DFT results

In₃Rh₂Sc₃ (space group P6̄2m), Ag_Rh defect, 1 in 6; rev-vdW-DF2; D(E) averaged from about 0.4 eV below to about 0.4 eV above EF: 0.613 states/eV per atom
Al₄CdSb₄S (space group R3m), V_Al defect, site 3a at 0 0 0.79; r2SCAN+rVV10 with HSE06 band edges; (1-/2-) double acceptor level above the valence band: 0.60 eV; (1-/2-) double acceptor level below the conduction band: 0.74 eV; (2-/3-) triple acceptor level above the valence band: 1.22 eV; (2-/3-) triple acceptor level below the conduction band: 0.13 eV
CdZn4Te5 (space group P3m1); HSE06 + SOC; ratio of a-axis electrical conductivity to relaxation time at 900 K without doping: 0.00016 ×10¹⁸ per Ω m s
RhCoTa₄ (space group F4̄3m); PBEsol (remark: not the ground state; doubtful); lowest optical-branch frequency at the BZ center (negative for an imaginary mode): -40.42 cm-1